Computed values

YScTa₂O₈ in P2, No. 3 by DFT (PBE) -> unit-cell volume (12 atoms) 148.4 Å³
Sn₃Si in P-4m2, No. 115 by GFN1-xTB (tight binding) -> cell volume V 122.5 Å³, number of formula units Z 1
Cu₉NTe₃ in Pm-3m, No. 221 by PET-MAD-S 1.6 (machine-learned potential) -> unit cell volume 204.9 Å³, number of formula units Z 1
Zr3TlC2S2 in R-3m by r2SCAN meta-GGA -> volume of the conventional unit cell (hexagonal axes, Z = 3) 420.2 Å³
CaZnHf2O6 in Imm2 by MACE-MPA-0 (machine-learned potential) -> unit cell volume (20 atoms) 249.8 Å³
AsNS2F6 in C2/m by rVV10 -> unit cell volume 311.5 Å³, number of atoms in the cell 20
K₂MgH₄ in I4/mmm, No. 139 by r2SCAN meta-GGA -> unit cell volume 217.4 Å³, number of atoms in the cell 14
LiSi₂As₃ in Cmc2₁, No. 36 by DFT-LDA -> unit cell volume (24 atoms) 500.2 Å³
BaBe₃O₄ in P-62c, No. 190 by r2SCAN meta-GGA -> volume of the unit cell (Z = 2) 172.6 Å³
ZnGeN₂ in P-6m2, No. 187 by vdW-DF-cx -> unit cell volume (Z = 1) 51.20 Å³, volume per atom 12.80 Å³
ScCrC₂ in P6₃/mmc, No. 194 by r2SCAN+rVV10 -> unit-cell volume (8 atoms) 82.56 Å³
Co₃Ru in P6₃/mmc, No. 194 by r2SCAN meta-GGA -> unit cell volume (Z = 2) 93.04 Å³, volume per atom 11.63 Å³
AgAu₄Pd in P-6m2, No. 187 by PET-MAD-S 1.6 (machine-learned potential) -> unit cell volume 105.4 Å³, number of formula units Z 1
MnBi₂ in Pnnm, No. 58 by PET-OMat-S (machine-learned potential) (remark: not the ground state) -> volume of the conventional unit cell (6 atoms) 159.9 Å³, volume per atom 26.65 Å³
hexagonal ReB₂ in P6₃/mmc, No. 194 by PET-OMAD-S (machine-learned potential) -> volume of the conventional unit cell (Z = 2) 53.81 Å³
Rh3Ni5 in Cmmm by r2SCAN meta-GGA (remark: doubtful) -> unit cell volume (Z = 2) 192.5 Å³
MgPt₂In in P4/mmm, No. 123 by r2SCAN meta-GGA -> cell volume V 66.00 Å³, number of atoms in the cell 4
Cs2HgPuCl6 in Pmmn by r2SCAN+rVV10 -> unit-cell volume 766.4 Å³, number of formula units Z 2
MgSnO₂ in P3m1, No. 156 by DFT (PBE) -> unit cell volume (Z = 4) 270.8 Å³
Na₂MnPdF₆ in P2₁/c, No. 14 by r2SCAN+U -> unit cell volume 256.4 Å³, number of atoms in the cell 20
BiSb2 in Cm by r2SCAN+rVV10 -> unit cell volume (Z = 4) 389.0 Å³
Ga₃AlP₂NAs in Pm, No. 6 by PET-OMAD-S (machine-learned potential) -> volume of the unit cell (Z = 1) 146.0 Å³
BiPbO₂ in P6₃/mmc, No. 194 by DFT (PBE) -> unit cell volume 162.7 Å³, number of formula units Z 2
AcRh₃B₂ in P6/mmm, No. 191 by r2SCAN meta-GGA -> conventional cell volume (Z = 1) 84.96 Å³, volume per atom 14.16 Å³